{"compound": "Mo3Ag", "space_group": "P2/m, #10", "method": "EAM (force field)", "unit-cell volume (4 atoms) [Å³]": 65.62}
{"compound": "C54 titanium disilicide", "space_group": "Fddd, #70", "method": "DFT (r2SCAN)", "unit-cell volume (Z = 8) [Å³]": 334.9}
{"compound": "GaAl3B2AsP5", "space_group": "Cm", "method": "PET-OMat-S (machine-learned potential)", "unit-cell volume (24 atoms) [Å³]": 429.7}
{"compound": "MgSc2ZrO", "space_group": "P4/mmm, #123", "method": "DFT (r2SCAN)", "unit-cell volume [Å³]": 89.73, "number of atoms in the cell": 5}
{"compound": "stannite Cu2HgGeS4", "method": "PET-OMAD-S (machine-learned potential)", "unit-cell volume [Å³]": 310.9, "number of formula units Z": 2, "volume per atom [Å³]": 19.43}
{"compound": "NbNi8", "space_group": "I4/mmm, #139", "method": "DFT (r2SCAN)", "unit-cell volume (18 atoms) [Å³]": 201.1}
{"compound": "Ta10CoIr", "space_group": "C2/m, #12", "method": "DFT (PBEsol)", "remark": "doubtful: it relaxed to a cell whose proportions differ from the given one's by over 8%", "unit-cell volume (24 atoms) [Å³]": 399.4}
{"compound": "Ba6PtZn2", "space_group": "P2_1/c, #14", "method": "DFT (r2SCAN)", "unit-cell volume (18 atoms) [Å³]": 827.1, "volume per atom [Å³]": 45.95}
{"compound": "SnSbAs2", "space_group": "R3m, #160", "method": "DFT-LDA", "unit-cell volume (hexagonal axes) [Å³]": 288.2, "number of atoms in the cell": 12}
{"compound": "PtAgCu4", "space_group": "Pm, #6", "method": "DFT (PBE)", "unit-cell volume (Z = 1) [Å³]": 81.29}
{"compound": "MgV4Co5", "space_group": "P4/mmm, #123", "method": "DFT (r2SCAN)", "unit-cell volume (10 atoms) [Å³]": 123.8, "volume per atom [Å³]": 12.38}
{"compound": "CaIn2O4", "space_group": "Fd-3m", "method": "MS0", "unit-cell volume (56 atoms) [Å³]": 811.3, "volume per atom [Å³]": 14.49}